MoTaS2Se2 in P-6m2
functional: rev-vdW-DF2
conventional cell volume: 119.4 Å³
number of atoms in the cell: 6
volume per atom: 19.89 Å³

lanthanum iron scandium oxide (La2FeScO6) in P4/mmm, no. 123
functional: PBEsol+U
volume of the unit cell: 119.7 Å³
number of atoms in the cell: 10

In2Al3As3Bi2 in R3m, no. 160
functional: PBEsol
volume of the conventional unit cell (hexagonal axes): 847.5 Å³
number of formula units Z: 3

intermetallic TaRu3 in P63/mmc, no. 194
functional: PBEsol
conventional cell volume: 114.6 Å³
number of formula units Z: 2
volume per atom: 14.33 Å³